r²SCAN+U gives cubic BaCo4TiO7 in F-43m a ΔE_f of -2.02 eV per atom.
r²SCAN+rVV10 gives monoclinic PbBe(OH)4 in C2 a ΔE_f of -1.47 eV per atom.
r²SCAN+D4 predicts that monoclinic LaIO4 in Pc has a ΔE_f of -1.90 eV per atom.
GGA-PBE gives orthorhombic Ba2SrHf3O9 in Cmmm a ΔE_f of -3.30 eV per atom.